Calculated properties

Ti8IrPt7Ge8 [Pm]
functional: r2SCAN meta-GGA
total magnetic moment: 0.00 μB/formula unit

Mn2AsCl [P4mm]
functional: PBEsol+SOC
magnetic moment per formula unit: 0.00 μB

Au2 Ge2 Lu1 Sc1 [P3m1]
functional: r2SCAN meta-GGA
net moment m per formula unit: 0.00 Bohr magnetons

Cu4CoPtNi2 [P4/mmm]
functional: DFT (PBEsol)
remark: another spin order may be lower
total spin moment: 2.55 μB/formula unit

Eu2 Pt7 [P6_3/mmc]
functional: r2SCAN meta-GGA
magnetic moment per formula unit: 13.44 μB

Al2 Ga1 In1 O6 [Cm]
functional: r²SCAN+rVV10
total spin moment: 0.00 μB per formula unit

Co2 Sn13 [P-1]
functional: r2SCAN meta-GGA
net moment m per formula unit: 0.00 Bohr magnetons

Hg1 In1 Mg1 [Imm2]
functional: r2SCAN meta-GGA
net moment: 0.00 μB/formula unit

Fe1 Rh2 Zr3 [P4/mmm]
functional: TM
total magnetic moment: 0.92 μB/formula unit

Eu1 La1 Li1 Se3 [C2/m]
functional: r²SCAN+rVV10
magnetic moment: 0.00 μB per formula unit

Cr1 Fr1 K2 O4 [I-42m]
functional: r2SCAN meta-GGA
total magnetic moment: 1.00 μB/formula unit

B1 Fe3 Mo3 [Fd-3m]
functional: DFT (PBE)
net moment per formula unit: 0.06 μB